Calculated properties

DFT-r2SCAN gives Mg3PdBi (P21/m) a reflectance (450 nm) of 53 %, a reflectance (550 nm) of 57 %, a reflectance (633 nm) of 57 % and a reflectance (650 nm) of 57 %.
r2SCAN+rVV10 predicts that W$_3$Te$_4$ (R$\bar{3}$) has a reflectance (450 nm) of 35 %, a reflectance (550 nm) of 39 %, a reflectance (633 nm) of 39 % and a reflectance (650 nm) of 38 %.
DFT-r2SCAN predicts that BaAu$_4$Al$_8$Ge (P4mm) has a reflectance (450 nm) of 50 %, a reflectance (550 nm) of 38 %, a reflectance (633 nm) of 39 % and a reflectance (650 nm) of 40 %.
DFT-r2SCAN predicts that V4MoIr5 (P4/mmm) has a reflectance (450 nm) of 64 %, a reflectance (550 nm) of 61 %, a reflectance (633 nm) of 60 % and a reflectance (650 nm) of 60 %.